Simulation summary

r²SCAN gives GdCuAl₃ (I4mm, no. 107) an electronic density of states at the Fermi level N(E_F) of 0.24 per eV per atom. r2SCAN+U gives Ca₂CrTa₂O₈ (P-1, no. 2) a largest on-site spin moment (sphere-integrated) of 3.05 Bohr magnetons. r²SCAN gives BaCuInS3 (Cmcm) a mean Bader charge on barium atoms of 1.48 e, a mean Bader charge on copper atoms of 0.44 e, a mean Bader charge on indium atoms of 1.46 e and a mean Bader charge on sulfur atoms of -1.13 e. r2SCAN+SOC predicts that p-type carriers in κ-AlF₃ has a Seebeck coefficient S at T = 600 K and doping concentration 1e+18 cm⁻³ of 818 μV/K, a Seebeck coefficient S at T = 600 K and doping concentration 1e+19 cm⁻³ of 620 μV/K, a Seebeck coefficient S at T = 600 K and doping concentration 1e+20 cm⁻³ of 421 μV/K and a Seebeck coefficient S at T = 600 K and doping concentration 1e+21 cm⁻³ of 224 μV/K. r²SCAN gives CaPtP (Pmc2₁, no. 26) a mean Bader charge on calcium atoms of 1.45 e, a mean Bader charge on platinum atoms of -0.79 e and a mean Bader charge on phosphorus atoms of -0.66 e. r2SCAN+rVV10 gives TiN(100) on a Ba₄Sb₂O(001) substrate a minimum interfacial distance of 2.82 Å and a dipole potential step across the interface of 0.47 eV. r²SCAN predicts that Sc₄IrAl₃ (Pmmm, no. 47) has an unscreened Drude plasma energy of 2.98 eV, a smallest eigenvalue of the unscreened plasma frequency tensor of 1.96 eV, an energy of the lowest plasmon mode of 14.42 eV, a solar-weighted absorptance of an optically thick sample of 45 %, a luminous transmittance of a 10 nm thick film of 19 % and a width of the hyperbolic frequency range of 0.00 eV. r2SCAN+rVV10 predicts that SrCuVTe3 (P21/m) has a m(Cu) of -0.07 Bohr magnetons and a m(V) of 2.24 Bohr magnetons.